Computed values

## strontium copper oxide Sr2CuO3 (Immm)
r2SCAN+U with independent particles and r2SCAN+U's gap, at long wavelengths results
IPA birefringence Δn(0) in the static limit: 0.657
index of refraction n(λ → ∞) at the independent-particle level: 2.28

## MgSn(BO3)2 (R-3)
r2SCAN with independent particles and HSE06's gap, at long wavelengths results
IPA birefringence Δn(0) in the static limit: 0.079
index of refraction n(λ → ∞) at the independent-particle level: 1.74